Computed values

Te20O41 (space group P1, #1); B3LYP; volume of the unit cell: 1088 Å³; number of atoms in the cell: 61